compound & space group & functional & electron mobility at 300 K (mean over directions) [cm²/(V s)] & electron mobility at 300 K (in the basal plane) [cm²/(V s)] & electron mobility at 300 K (along c) [cm²/(V s)] & hole mobility at 300 K (mean over directions) [cm²/(V s)] & hole mobility at 300 K (in the basal plane) [cm²/(V s)] & hole mobility at 300 K (along c) [cm²/(V s)] \\
\hline
PbMgSe$_{2}$ & P$\bar{3}$m1, No. 164 & PBEsol on HSE06 bands with spin–orbit coupling & 60.49 & 41.78 & 97.90 & 128.3 & 94.84 & 195.2 \\
Ge$_{2}$Si & I$\bar{4}$m2, No. 119 & PBEsol on HSE06 bands with spin–orbit coupling & 904.7 & 1065 & 584.0 & 1861 & 1861 & 1859 \\